Computed values

crystal	theory	orientationally averaged electronic relative permittivity εr,∞	experiment
tetragonal HfO₂	GGA-PBE	5.024	HfO2 (phase not stated): electronic permittivity 4 (refractive index squared)